crystal & space group & method & remark & result \\
\hline
tetragonal Hg₂Cd₂ZnTe₅ & No. 119 & r2SCAN+SOC & The undoped crystal's own electrons and holes change the coefficient by 10 μV/K or more up to 10¹⁹ per cm³ at 600 K and up to 10¹⁹ at 900 K, and the second set's often at heavier doping and lower temperature too. Those values, of which some even have their sign reversed, hang on the gap, and on giving electrons and holes the same relaxation time. r2SCAN usually makes a gap too narrow. HSE06 gives these bands a gap of 0.60 eV & undoped Seebeck coefficient (a, 300 K) -356 μV/K; undoped Seebeck coefficient (a, 600 K) -182 μV/K; undoped Seebeck coefficient (a, 900 K) -125 μV/K; undoped Seebeck coefficient (c, 300 K) -372 μV/K; undoped Seebeck coefficient (c, 600 K) -212 μV/K; undoped Seebeck coefficient (c, 900 K) -171 μV/K \\
monoclinic Ba₅Cd₂Sb₄O₂ & No. 12 & r2SCAN+SOC & The undoped crystal's own electrons and holes change the coefficient by 10 μV/K or more up to 10¹⁸ per cm³ at 300 K, up to 10²⁰ at 600 K and up to 10²⁰ at 900 K, and the second set's often at heavier doping and lower temperature too. Those values, of which some even have their sign reversed, hang on the gap, and on giving electrons and holes the same relaxation time. r2SCAN usually makes a gap too narrow. HSE06 gives these bands a gap of 0.37 eV & undoped Seebeck coefficient (third, 300 K) -200 μV/K; undoped Seebeck coefficient (third, 600 K) 166 μV/K; undoped Seebeck coefficient (third, 900 K) 130 μV/K \\
orthorhombic Ca₅Al₂P₆ & No. 55 & r2SCAN+SOC & The undoped crystal's own electrons and holes change the coefficient by 10 μV/K or more up to 10¹⁹ per cm³ at 900 K, and the second set's often at heavier doping and lower temperature too. Those values hang on the gap, and on giving electrons and holes the same relaxation time. r2SCAN usually makes a gap too narrow. HSE06 gives these bands a gap of 1.19 eV & undoped Seebeck coefficient (a, 600 K) -747 μV/K; undoped Seebeck coefficient (a, 900 K) -531 μV/K; undoped Seebeck coefficient (b, 600 K) -616 μV/K; undoped Seebeck coefficient (b, 900 K) -465 μV/K; undoped Seebeck coefficient (c, 600 K) 131 μV/K; undoped Seebeck coefficient (c, 900 K) 117 μV/K \\
trigonal AgInP₂Se₆ & No. 163 & r2SCAN+SOC & The undoped crystal's own electrons and holes change the coefficient by 10 μV/K or more up to 10¹⁹ per cm³ at 900 K, and the second set's often at heavier doping and lower temperature too. Those values hang on the gap, and on giving electrons and holes the same relaxation time. r2SCAN usually makes a gap too narrow. HSE06 gives these bands a gap of 1.42 eV & undoped Seebeck coefficient (a, 600 K) -585 μV/K; undoped Seebeck coefficient (a, 900 K) -413 μV/K; undoped Seebeck coefficient (c, 600 K) -705 μV/K; undoped Seebeck coefficient (c, 900 K) -474 μV/K \\
monoclinic Bi₃SeS₃ & No. 11 & HSE06+SOC & - & undoped Seebeck coefficient (300 K) -2 μV/K; undoped Seebeck coefficient (600 K) -5 μV/K; undoped Seebeck coefficient (900 K) -9 μV/K \\
tetragonal HfGa₂ & No. 141 & r2SCAN+SOC & The undoped crystal's own electrons and holes change the coefficient by 10 μV/K or more up to 10²¹ per cm³ at 300 K, up to 10²¹ at 600 K and up to 10²¹ at 900 K, and the second set's often at heavier doping and lower temperature too. Those values hang on the overlap, and on giving electrons and holes the same relaxation time. HSE06 gives these bands no gap & undoped Seebeck coefficient (a, 600 K) 10 μV/K; undoped Seebeck coefficient (a, 900 K) 16 μV/K; undoped Seebeck coefficient (c, 900 K) 0 μV/K \\
tetragonal Ca₄GeP₄ & No. 137 & HSE06+SOC & - & undoped Seebeck coefficient (600 K) -232 μV/K; undoped Seebeck coefficient (900 K) -179 μV/K \\
monoclinic SrAuScTe₃ & No. 11 & HSE06+SOC & - & undoped Seebeck coefficient (best conducting, 300 K) 552 μV/K; undoped Seebeck coefficient (best conducting, 600 K) 268 μV/K; undoped Seebeck coefficient (best conducting, 900 K) 166 μV/K; undoped Seebeck coefficient (second, 300 K) -506 μV/K; undoped Seebeck coefficient (second, 600 K) -333 μV/K; undoped Seebeck coefficient (second, 900 K) -263 μV/K \\
monoclinic InSb₂Se & No. 12 & r2SCAN+SOC & The undoped crystal's own electrons and holes change the coefficient by 10 μV/K or more up to 10¹⁹ per cm³ at 300 K, up to 10²⁰ at 600 K and up to 10²⁰ at 900 K, and the second set's often at heavier doping and lower temperature too. Those values hang on the overlap, and on giving electrons and holes the same relaxation time. r2SCAN can close a real gap. HSE06 gives these bands a gap of 0.17 eV & undoped Seebeck coefficient (300 K) 25 μV/K; undoped Seebeck coefficient (600 K) 17 μV/K \\
ScAuGe & P63mc & r2SCAN+SOC & The undoped crystal's own electrons and holes change the coefficient by 10 μV/K or more up to 10²⁰ per cm³ at 300 K, up to 10²⁰ at 600 K and up to 10²⁰ at 900 K, and the second set's often at heavier doping and lower temperature too. Those values, of which some even have their sign reversed, hang on the overlap, and on giving electrons and holes the same relaxation time. r2SCAN can close a real gap. HSE06 gives these bands no gap & undoped Seebeck coefficient (300 K) -6 μV/K; undoped Seebeck coefficient (600 K) 4 μV/K; undoped Seebeck coefficient (900 K) 13 μV/K \\
monoclinic NbSeBr₃ & No. 13 & r2SCAN+SOC & The undoped crystal's own electrons and holes change the coefficient by 10 μV/K or more up to 10¹⁹ per cm³ at 900 K, and the second set's often at heavier doping and lower temperature too. Those values hang on the gap, and on giving electrons and holes the same relaxation time. r2SCAN usually makes a gap too narrow. HSE06 gives these bands a gap of 1.68 eV & undoped Seebeck coefficient (600 K) -173 μV/K; undoped Seebeck coefficient (900 K) -152 μV/K \\
monoclinic SnTeSe₄ & No. 12 & HSE06+SOC & - & undoped Seebeck coefficient (best conducting, 300 K) 217 μV/K; undoped Seebeck coefficient (best conducting, 600 K) 72 μV/K; undoped Seebeck coefficient (best conducting, 900 K) 17 μV/K; undoped Seebeck coefficient (second, 300 K) -478 μV/K; undoped Seebeck coefficient (second, 600 K) -318 μV/K; undoped Seebeck coefficient (second, 900 K) -242 μV/K \\